Simulation summary

antifluorite dirubidium selenide (-2.25% isotropic strain within the (001) plane) was studied in LDA (remark: doubtful), where its direction-averaged hole mass mh (harmonic mean) equals 2.087 m_e. AlLa2NiO6 (space group C2/m, #12) was studied in PBE (remark: doubtful: the gap is so narrow that the bands may be inverted), where its direction-averaged hole mass mh (harmonic mean) equals 2.312 m_e.